Calculated properties

r²SCAN predicts that Na2Au6Zn11 (R-3m, #166) has a unit cell volume (hexagonal axes, 57 atoms) of 958.7 Å³ and a volume per atom of 16.82 Å³. HSE06 predicts that TiGe2O6 (P4_2/mnm, #136) has a volume of the conventional unit cell (18 atoms) of 173.3 Å³. rev-vdW-DF2 gives NiS2 (nickel disulfide) (P-3m1, #164) a unit cell volume (3 atoms) of 45.35 Å³. r2SCAN+rVV10 predicts that Ba3Au2Bi4 (C2/m, #12) has a unit-cell volume (Z = 2) of 625.0 Å³. MACE-MPA-0+D3(BJ) (machine-learned potential) gives CsRbCaH4 (Cmcm, #63) a unit cell volume (Z = 4) of 597.6 Å³. PBE predicts that GaAlN2 (Pmn2_1, #31) has a volume of the conventional unit cell of 89.52 Å³, a number of formula units Z of 2 and a volume per atom of 11.19 Å³. PBEsol gives rock salt barium selenide (Fm-3m, #225) a unit cell volume of 282.0 Å³ and a number of formula units Z of 4. PBEsol predicts that Fe2Si8As3P5 (P1, #1) has a cell volume V (18 atoms) of 294.1 Å³. HSE06 predicts that Ni5Sn (Cmmm, #65) (remark: doubtful) has a conventional cell volume (Z = 2) of 150.0 Å³. PBE predicts that Cd6S5Te (P3m1, #156) has a unit cell volume of 328.9 Å³, a number of atoms in the cell of 12 and a volume per atom of 27.41 Å³. r²SCAN gives Nb2NiIr5 (P4/mmm, #123) a conventional cell volume (Z = 1) of 115.4 Å³ and a volume per atom of 14.43 Å³. GFN1-xTB (tight binding) predicts that rock salt gallium(III) arsenide (Fm-3m, #225) has a cell volume of 157.3 Å³ and a number of formula units Z of 4. r²SCAN gives MgAuZn (P4/nmm) a volume of the conventional unit cell of 106.3 Å³ and a number of formula units Z of 2. r²SCAN predicts that Ag3Tl3TeSe5 (Cm) has a volume of the conventional unit cell of 581.1 Å³, a number of formula units Z of 2 and a volume per atom of 24.21 Å³. PBEsol predicts that CdZn2Se3 (P3m1, #156) has a unit cell volume (6 atoms) of 145.8 Å³. PBEsol predicts that LaPdGaSn (R3m) has a unit-cell volume (hexagonal axes, Z = 3) of 272.1 Å³. r2SCAN+D3(BJ) predicts that SnSSe (Cm, #8) has a unit cell volume (Z = 6) of 444.1 Å³. rigid-ion Morse (force field) gives MgSnO3 (R3c) a unit cell volume (hexagonal axes) of 336.7 Å³ and a number of atoms in the cell of 30. r²SCAN predicts that Ta2NbN3 (P-6, #174) has a unit-cell volume of 68.66 Å³ and a number of formula units Z of 1. PBEsol gives Ca3W2N6 (I4/mmm, #139) a volume of the conventional unit cell (22 atoms) of 292.8 Å³ and a volume per atom of 13.31 Å³. PBE predicts that CdI2-type ytterbium(II) iodide has a cell volume of 138.4 Å³ and a number of atoms in the cell of 3. r2SCAN+D3(BJ) gives TaNbMo2S8 (Pm) a cell volume of 222.1 Å³ and a number of atoms in the cell of 12. PET-OMat-S (machine-learned potential) predicts that Ni3PdRu4Bi8 (P-3m1, #164) has a cell volume (16 atoms) of 334.8 Å³. r²SCAN gives Sr6CrTi5IrV11O48 (P1, #1) a cell volume (Z = 1) of 1027 Å³. r²SCAN predicts that RbBeH3 (P2_1/c, #14) has a unit cell volume of 304.6 Å³ and a number of formula units Z of 4. r²SCAN predicts that NbAuSn2 (I4/mmm, #139) has a volume of the unit cell of 160.9 Å³ and a number of formula units Z of 2. r²SCAN predicts that Pd2AuAgSn (P3m1) has a volume of the unit cell of 94.42 Å³ and a number of formula units Z of 1. r²SCAN predicts that Sc6Ti21C26 (R-3m, #166) has a unit cell volume (hexagonal axes, 159 atoms) of 1730 Å³. PBEsol predicts that InAl2Sn (Fm-3m) has a unit-cell volume (Z = 4) of 347.7 Å³ and a volume per atom of 21.73 Å³. r²SCAN gives CeNiScSe3 (Cmcm, #63) a cell volume (Z = 4) of 503.8 Å³. r2SCAN+D3(BJ) gives PtCl2Br2 (P2/m, #10) (remark: doubtful) a unit cell volume (5 atoms) of 121.7 Å³. r²SCAN gives La3Mg4Ag2 (P-62m) a cell volume of 245.7 Å³, a number of formula units Z of 1 and a volume per atom of 27.30 Å³.